DFT results

Task: estimate the optB88-vdW result for LuGeNO2 in Imma, orthorhombic.
Answer: calculated E_g (direct) 1.428 eV